Computed values

[r²SCAN+rVV10] MgSbO2Cl (P21/m, no. 11): magnetic moment = 0.00 μB per formula unit
[HISS] PrZnSbO (P4/nmm, no. 129) (remark: other calculations of this phase find no net moment): magnetic moment = 2.0 μB per formula unit